When the La-Fe-Ir compound La₂FeIr₂ (#71) is calculated with DFT (r2SCAN), the E_hull is 63 meV atom⁻¹, the cohesive energy of the solid is 5.93 eV/atom, the Fermi-level density of states is 0.67 per eV per atom, the γ_band is 7.85 mJ/(mol K²), the ρ is 10.9 g/cc and the formation enthalpy with spin-orbit coupling is -0.566 eV/atom.

When the magnesium rhodium gallium silicide Mg₂Rh₅GaSi₂ (#127) is calculated with DFT (r2SCAN), the E_hull is 20 meV atom⁻¹, the cohesive energy of the solid is 5.06 eV/atom, the Fermi-level density of states is 0.29 per eV per atom, the γ_band is 7.0 mJ/(mol K²) and the ρ is 7.87 g/cc.